## PdSnTe (No. 29)
r2SCAN meta-GGA results
field gradient Vzz (Pd): 1.54 ×10²¹ V/m²
field gradient's asymmetry (Pd): 0.67
quadrupole coupling size (Pd): 24.6 MHz
highest NQR line (Pd): 6.87 MHz
field gradient Vzz (Sn): 14.1 ×10²¹ V/m²
field gradient's asymmetry (Sn): 0.41

## C₁₀H₈Cl₂CuN₂ (No. 15)
r2SCAN+rVV10 results
field gradient Vzz (N): -5.67 ×10²¹ V/m²
field gradient's asymmetry (N): 0.06
quadrupole coupling size (N): 2.80 MHz
highest NQR line (N): 2.15 MHz
field gradient Vzz (Cu): -9.42 ×10²¹ V/m²
field gradient's asymmetry (Cu): 0.01